{"compound": "La2PF2", "space_group": "P-3m1", "method": "GGA-PBEsol", "cell volume V [Å³]": 100.9, "number of atoms in the cell": 5}
{"compound": "CrNbF6 (chromium niobium fluoride)", "space_group": "I4/m", "method": "r²SCAN+U", "cell volume (16 atoms) [Å³]": 261.1}